Computed values

| Formula | Space group | Functional | Miller ratio [pm/V] |
|---|---|---|---|
| Al2Cu2TeSe3 | C2, monoclinic | DFT (r2SCAN) | 0.033 |